[r2SCAN] LuFe4P2 (#136): unit cell volume (14 atoms) = 188.6 Å³